Y4P3 [R-3m] by r²SCAN+rVV10 → interband ε2 (0.5 eV) 18, interband ε2 (0.75 eV) 25, interband ε2 (1 eV) 24, interband ε2 (1.25 eV) 15, interband ε2 (1.5 eV) 11, interband ε2 (2 eV) 5.6
In2AuY3 [P4/mmm] by r2SCAN → interband ε2 (0.5 eV) 33, interband ε2 (0.75 eV) 28, interband ε2 (1 eV) 27, interband ε2 (1.25 eV) 23, interband ε2 (1.5 eV) 27, interband ε2 (2 eV) 19
MgPt5Au2 [I4/mmm] by r2SCAN → interband ε2 (3 eV) 12, interband ε2 (5 eV) 5.4
AlGa8Zn2 [C2/m] by r2SCAN → interband ε2 (0.5 eV) 141, interband ε2 (0.75 eV) 84, interband ε2 (1 eV) 70, interband ε2 (1.25 eV) 58, interband ε2 (1.5 eV) 49, interband ε2 (2 eV) 36
Cu2Mg5Ba [Immm] by r2SCAN → interband ε2 (3 eV) 6.2, interband ε2 (5 eV) 1.9
SnPd2La [Pnma] by r2SCAN → interband ε2 (3 eV) 12, interband ε2 (5 eV) 7.7
U2PN2 [P-3m1] by r2SCAN → interband ε2 (3 eV) 13, interband ε2 (5 eV) 7.1
Al4PdIr2La [R-3m] by r2SCAN → interband ε2 (0.5 eV) 44, interband ε2 (0.75 eV) 56, interband ε2 (1 eV) 42, interband ε2 (1.25 eV) 27, interband ε2 (1.5 eV) 20, interband ε2 (2 eV) 15
Zr4NiPt [I422] by r2SCAN → interband ε2 (3 eV) 15, interband ε2 (5 eV) 11
Ga4IrNiSc2 [Amm2] by r2SCAN → interband ε2 (3 eV) 14, interband ε2 (5 eV) 9.4
In4Pt4Ba [P42/nmc] by r2SCAN → interband ε2 (3 eV) 8.6, interband ε2 (5 eV) 5.3
Ga4V2Er [I4/mmm] by r2SCAN → interband ε2 (0.5 eV) 19, interband ε2 (0.75 eV) 31, interband ε2 (1 eV) 22, interband ε2 (1.25 eV) 20, interband ε2 (1.5 eV) 25, interband ε2 (2 eV) 24
Ag3LaSr2 [Cmmm] by r2SCAN → interband ε2 (0.5 eV) 59, interband ε2 (0.75 eV) 36, interband ε2 (1 eV) 17, interband ε2 (1.25 eV) 9.7, interband ε2 (1.5 eV) 7.7, interband ε2 (2 eV) 8.2
Mg2SrGeSi [I4mm] by r2SCAN → interband ε2 (3 eV) 15, interband ε2 (5 eV) 6.8
Cu2PtLa2 [C2/m] by r2SCAN → interband ε2 (0.5 eV) 89, interband ε2 (0.75 eV) 54, interband ε2 (1 eV) 35, interband ε2 (1.25 eV) 29, interband ε2 (1.5 eV) 23, interband ε2 (2 eV) 11
MnPd5In4 [P4/mmm] by r2SCAN → interband ε2 (0.5 eV) 59, interband ε2 (0.75 eV) 25, interband ε2 (1 eV) 17, interband ε2 (1.25 eV) 9.1, interband ε2 (1.5 eV) 7.4, interband ε2 (2 eV) 6.7
Be12Nb [I4/mmm] by r2SCAN → interband ε2 (0.5 eV) 32, interband ε2 (0.75 eV) 24, interband ε2 (1 eV) 27, interband ε2 (1.25 eV) 28, interband ε2 (1.5 eV) 23, interband ε2 (2 eV) 19
SnAu5Mg4 [P4/mmm] by r2SCAN → interband ε2 (3 eV) 5.4, interband ε2 (5 eV) 2.9
Co5Nb [F-43m] by r2SCAN → interband ε2 (3 eV) 22, interband ε2 (5 eV) 8.6
Rh3Cr2 [I4/mmm] by r2SCAN → interband ε2 (3 eV) 25, interband ε2 (5 eV) 6.0
Cu4BaSi2 [Cmmm] by r2SCAN → interband ε2 (0.5 eV) 36, interband ε2 (0.75 eV) 19, interband ε2 (1 eV) 14, interband ε2 (1.25 eV) 10, interband ε2 (1.5 eV) 11, interband ε2 (2 eV) 14
ZnCu4Y2Si3 [P-4m2] by r2SCAN → interband ε2 (0.5 eV) 74, interband ε2 (0.75 eV) 39, interband ε2 (1 eV) 22, interband ε2 (1.25 eV) 18, interband ε2 (1.5 eV) 15, interband ε2 (2 eV) 12
Ru2Ta [Cmmm] by r2SCAN → interband ε2 (0.5 eV) 89, interband ε2 (0.75 eV) 43, interband ε2 (1 eV) 33, interband ε2 (1.25 eV) 30, interband ε2 (1.5 eV) 28, interband ε2 (2 eV) 28
BaAgBi3 [Pmn21] by r²SCAN+rVV10 → interband ε2 (0.5 eV) 55, interband ε2 (0.75 eV) 40, interband ε2 (1 eV) 35, interband ε2 (1.25 eV) 31, interband ε2 (1.5 eV) 24, interband ε2 (2 eV) 18
RhLaN [P42/mmc] by r2SCAN → interband ε2 (0.5 eV) 17, interband ε2 (0.75 eV) 29, interband ε2 (1 eV) 22, interband ε2 (1.25 eV) 17, interband ε2 (1.5 eV) 19, interband ε2 (2 eV) 17
Ru3PtGa4 [Pmmm] by r2SCAN → interband ε2 (3 eV) 13, interband ε2 (5 eV) 6.8
In4Ni8Ca3 [P63mc] by r2SCAN → interband ε2 (0.5 eV) 90, interband ε2 (0.75 eV) 49, interband ε2 (1 eV) 40, interband ε2 (1.25 eV) 33, interband ε2 (1.5 eV) 27, interband ε2 (2 eV) 16
Pd4LaCa [F-43m] by r2SCAN → interband ε2 (0.5 eV) 34, interband ε2 (0.75 eV) 30, interband ε2 (1 eV) 39, interband ε2 (1.25 eV) 29, interband ε2 (1.5 eV) 27, interband ε2 (2 eV) 16
NbTe3 [P21/m] by r²SCAN+rVV10 → interband ε2 (0.5 eV) 30, interband ε2 (0.75 eV) 17, interband ε2 (1 eV) 11, interband ε2 (1.25 eV) 9.4, interband ε2 (1.5 eV) 9.6, interband ε2 (2 eV) 10
ZnIrMg2Ba [P4/mmm] by r2SCAN → interband ε2 (3 eV) 11, interband ε2 (5 eV) 4.8
Nb3CP [Cmcm] by r2SCAN → interband ε2 (3 eV) 16, interband ε2 (5 eV) 11
LaMgAuSi2 [I-4m2] by r2SCAN → interband ε2 (0.5 eV) 23, interband ε2 (0.75 eV) 16, interband ε2 (1 eV) 23, interband ε2 (1.25 eV) 16, interband ε2 (1.5 eV) 19, interband ε2 (2 eV) 17